r2SCAN+U+rVV10 predicts that (H3O)FeO(AsF6)2 (Pnma) has a conventional cell volume of 908.0 Å³ and a number of atoms in the cell of 80.
DFT-HSE06 gives CdInAlTe4 (I-4) a conventional cell volume of 490.1 Å³ and a number of atoms in the cell of 14.
PET-OMat-S (machine-learned potential) gives Pd3Fe (P63/mmc) a conventional cell volume of 117.6 Å³ and a number of formula units Z of 2.
DFT-PBEsol predicts that cubic Laves phase LuAl2 has a conventional cell volume of 451.7 Å³ and a number of formula units Z of 8.
DFT-PBE gives KAsO2 (R-3m) a conventional cell volume (hexagonal axes) of 176.9 Å³ and a number of formula units Z of 3.
DFT-HSE06 predicts that MgCd3Te4 (C2/m) has a conventional cell volume of 450.2 Å³ and a number of formula units Z of 2.
r2SCAN+rVV10 gives Fr2IBr5 (P2_1/m) a conventional cell volume of 649.8 Å³ and a number of atoms in the cell of 16.
r2SCAN+D3(BJ) predicts that α-BeI2 (Ibam) has a conventional cell volume of 413.6 Å³ and a number of atoms in the cell of 12.
PET-OMat-S (machine-learned potential) gives TiTaV2Ge2 (P4mm) a conventional cell volume of 91.93 Å³ and a number of formula units Z of 1.
PET-OMAD-S (machine-learned potential) predicts that Na2CaPbBr6 (R3) has a conventional cell volume (hexagonal axes, 30 atoms) of 951.4 Å³.
DFT-PBEsol predicts that In3AlO6 (P-6m2) has a conventional cell volume of 122.3 Å³, a number of formula units Z of 1 and a volume per atom of 12.23 Å³.
r2SCAN+D4 predicts that CsRb2SbF6 (R3) has a conventional cell volume (hexagonal axes) of 638.8 Å³ and a number of atoms in the cell of 30.
rev-vdW-DF2 predicts that Sn2Te3 (C2/m) has a conventional cell volume (10 atoms) of 318.9 Å³.
PET-MAD-S 1.6 (machine-learned potential) gives Pb6Te3SeBr4 (P1) a conventional cell volume (14 atoms) of 531.2 Å³.
r2SCAN+rVV10 gives Tl3AsTe3 (P2_13) a conventional cell volume of 934.1 Å³, a number of atoms in the cell of 28 and a volume per atom of 33.36 Å³.
DFT-r2SCAN gives Ce3Mn2N6 (I4/mmm) a conventional cell volume (Z = 2) of 272.4 Å³.